Simulation summary

Compound & Symmetry & System & Method & Result \\
\hline
Rb$_{4}$AuI$_{2}$Br & P2/m & - & r2SCAN+rVV10 shifted to the HSE06 gap & static index of refraction (electronic only) 1.78; high-frequency dielectric constant 3.19; real refractive index (589 nm) 1.85; optical birefringence (λ → ∞) 0.007; 589 nm birefringence 0.011; Abbe value 16 \\
CaZn$_{2}$As$_{2}$ & P$\bar{3}$m1 & O replacing As & HSE06 & (+1/−1) charge transition level above the VBM 0.66 eV; (+1/−1) charge transition level below the CBM 0.62 eV \\